## Cd₆S₃SeTe₂ [#8]
PET-MAD-S 1.6 (machine-learned potential) results
volume of the conventional unit cell: 695.3 Å³
number of atoms in the cell: 24
volume per atom: 28.97 Å³